Calculated properties

## Ti₆IrGa (Pm3̄)
r²SCAN results
energy above the ground-state hull: 9 meV atom⁻¹
cohesive energy: 5.23 eV per atom
DOS at E_F: 0.65 per eV per atom
unrenormalized Sommerfeld coefficient γ_0: 12.16 mJ/(mol K²)
calculated density: 7.14 g/cm³
formation energy with SOC: -0.475 eV per atom

## Ti2Ni3In2 (R-3m)
r²SCAN results
energy above the ground-state hull: 71 meV atom⁻¹
cohesive energy: 4.34 eV per atom
DOS at E_F: 0.42 per eV per atom
unrenormalized Sommerfeld coefficient γ_0: 6.93 mJ/(mol K²)
calculated density: 7.59 g/cm³

## Li₂Sr₃Tl (P3̄m1)
r²SCAN results
energy above the ground-state hull: 21 meV atom⁻¹
cohesive energy: 1.97 eV per atom
DOS at E_F: 0.72 per eV per atom
unrenormalized Sommerfeld coefficient γ_0: 10.14 mJ/(mol K²)
calculated density: 3.75 g/cm³
formation energy with SOC: -0.219 eV per atom

## Y2Ni3RuSi4 (P-4m2)
r²SCAN results
energy above the ground-state hull: 0.0 meV atom⁻¹
cohesive energy: 5.62 eV per atom
DOS at E_F: 0.32 per eV per atom
unrenormalized Sommerfeld coefficient γ_0: 7.6 mJ/(mol K²)
calculated density: 6.27 g/cm³

## YHfFe₁₀ (Pmmm)
r²SCAN results
energy above the ground-state hull: 73 meV atom⁻¹
cohesive energy: 4.76 eV per atom
DOS at E_F: 0.53 per eV per atom
unrenormalized Sommerfeld coefficient γ_0: 14.9 mJ/(mol K²)
calculated density: 8.00 g/cm³
formation energy with SOC: 0.000 eV per atom

## Sc₆SiAs₂Se₃ (C2/m)
r²SCAN results
energy above the ground-state hull: 6 meV atom⁻¹
cohesive energy: 5.14 eV per atom
DOS at E_F: 0.32 per eV per atom
unrenormalized Sommerfeld coefficient γ_0: 9.1 mJ/(mol K²)
calculated density: 4.61 g/cm³

## TiRhPdCu (F4̄3m)
r²SCAN results
energy above the ground-state hull: 40 meV atom⁻¹
cohesive energy: 5.07 eV per atom
DOS at E_F: 0.37 per eV per atom
unrenormalized Sommerfeld coefficient γ_0: 3.48 mJ/(mol K²)
calculated density: 9.65 g/cm³

## SrNi₂P (R3̄m)
r²SCAN results
energy above the ground-state hull: 134 meV atom⁻¹
cohesive energy: 4.24 eV per atom
DOS at E_F: 0.49 per eV per atom
unrenormalized Sommerfeld coefficient γ_0: 4.60 mJ/(mol K²)
calculated density: 5.66 g/cm³